1. MnLaC₂ (Amm2): r²SCAN Re ε_r at 633 nm wavelength 12, ε_2 at 633 nm 17
2. BiAu₈Ag₂ (C2/m): r²SCAN Re ε_r at 633 nm wavelength -14, ε_2 at 633 nm 12
3. Eu2Ru2O7 (Fd-3m): r²SCAN Re ε_r at 633 nm wavelength 6.1, ε_2 at 633 nm 4.8
4. Cu₅Pt₂ (C2/m): r²SCAN Re ε_r at 633 nm wavelength -10, ε_2 at 633 nm 19
5. InY₆Se₅ (C2/m): r²SCAN+rVV10 Re ε_r at 633 nm wavelength 0.50, ε_2 at 633 nm 9.7
6. La3ZnSn (C2/m): r²SCAN Re ε_r at 633 nm wavelength -2.5, ε_2 at 633 nm 22
7. Ir₃HfSc₂ (P4/mmm): r²SCAN Re ε_r at 633 nm wavelength -4.2, ε_2 at 633 nm 15
8. Rh₃TaZr₂ (Immm): r²SCAN Re ε_r at 633 nm wavelength 9.1, ε_2 at 633 nm 23
9. Ba2FeReO6 (I4/mmm): r²SCAN+U Re ε_r at 633 nm wavelength 4.0, ε_2 at 633 nm 0.28
10. AuIr₂Ti₃ (P4/mmm): r²SCAN Re ε_r at 633 nm wavelength 6.6, ε_2 at 633 nm 21
11. Sn₂GaIn₈ (Immm): r²SCAN Re ε_r at 633 nm wavelength -40, ε_2 at 633 nm 23
12. Au₃CuSr₂Sb₄ (P4̄m2): r²SCAN+rVV10 Re ε_r at 633 nm wavelength 10, ε_2 at 633 nm 17
13. In₅CrMg (P4/mmm): r²SCAN Re ε_r at 633 nm wavelength -18, ε_2 at 633 nm 25
14. InTiZrN (P3̄m1): r²SCAN Re ε_r at 633 nm wavelength 0.76, ε_2 at 633 nm 22
15. Cs2In7Bi (P-4m2): r²SCAN Re ε_r at 633 nm wavelength -2.9, ε_2 at 633 nm 20
16. GaZnAg (I4mm): r²SCAN Re ε_r at 633 nm wavelength -18, ε_2 at 633 nm 22
17. Ga₂ZnPt₂Sr (P3̄m1): r²SCAN Re ε_r at 633 nm wavelength -2.7, ε_2 at 633 nm 8.2
18. IrSnSe₄ (C2/m): r²SCAN+rVV10 Re ε_r at 633 nm wavelength 11, ε_2 at 633 nm 3.3
19. Ni₃Ge (Pmmn): r²SCAN Re ε_r at 633 nm wavelength -6.2, ε_2 at 633 nm 18
20. Hg₃BaSb (I4mm): r²SCAN+rVV10 Re ε_r at 633 nm wavelength 5.0, ε_2 at 633 nm 22
21. Zn₅Ni₄Nb (P4/mmm): r²SCAN Re ε_r at 633 nm wavelength -6.6, ε_2 at 633 nm 14
22. PtHfMg (P4/nmm): r²SCAN Re ε_r at 633 nm wavelength -6.7, ε_2 at 633 nm 25
23. La₅CO₄ (I4/m): r²SCAN Re ε_r at 633 nm wavelength -1.3, ε_2 at 633 nm 3.5
24. SrPd3Ag9 (C2/m): r²SCAN Re ε_r at 633 nm wavelength -7.9, ε_2 at 633 nm 9.1
25. AlNiCoV (F4̄3m): r²SCAN Re ε_r at 633 nm wavelength 22, ε_2 at 633 nm 25
26. Ba₆Ge₂ON (Fm3̄m): r²SCAN+rVV10 Re ε_r at 633 nm wavelength 7.6, ε_2 at 633 nm 7.1
27. TaPd9Sn2 (P4/mmm): r²SCAN Re ε_r at 633 nm wavelength -3.0, ε_2 at 633 nm 35
28. Au₄YSi₂ (Cmmm): r²SCAN Re ε_r at 633 nm wavelength -3.1, ε_2 at 633 nm 16
29. Al₇U₄Si₅ (I4/mmm): r²SCAN Re ε_r at 633 nm wavelength -3.8, ε_2 at 633 nm 23
30. SnPdMg (P6̄2m): r²SCAN Re ε_r at 633 nm wavelength -5.4, ε_2 at 633 nm 17
31. ZnCu₂La₂ (Cmmm): r²SCAN Re ε_r at 633 nm wavelength -11, ε_2 at 633 nm 15
32. Ga₂Ni₆Sm₃ (Im3̄m): r²SCAN Re ε_r at 633 nm wavelength -15, ε_2 at 633 nm 27